Cr4Al13Si4 (F-43m, #216) / GGA-PBE / magnetic moment: 1.64 μB per formula unit